At the r2SCAN meta-GGA level, Mo1 O9 W2 in Cmmm, No. 65 shows a cell volume V (Z = 2) of 357.9 Å³ and a volume per atom of 14.91 Å³.
At the r2SCAN meta-GGA level, CaBiTeSeBr in C2/m shows a cell volume V of 682.7 Å³ and a number of formula units Z of 4.
According to r2SCAN meta-GGA, B2 C2 Sc1 in Pbam, No. 55 has a volume of the unit cell of 184.6 Å³ and a number of formula units Z of 4.
According to rev-vdW-DF2, Pt1 S3 Sn1 in R3m, No. 160 has a unit cell volume (hexagonal axes) of 311.2 Å³ and a number of atoms in the cell of 15.
At the DFT (PBE) level, Al2 Ca1 In2 in Imm2, No. 44 shows a conventional cell volume (Z = 2) of 249.4 Å³.
According to r2SCAN meta-GGA, Cs3 Cu1 F9 Na2 in P-3m1, No. 164 has a cell volume V of 250.7 Å³ and a number of atoms in the cell of 15.
According to PET-OMat-S (machine-learned potential), WCo4Al3 in I4/mmm has a volume of the unit cell of 196.6 Å³ and a number of formula units Z of 2.
At the r2SCAN meta-GGA level, F5 In1 Zr1 in Imm2, No. 44 shows a cell volume of 300.3 Å³ and a number of formula units Z of 2.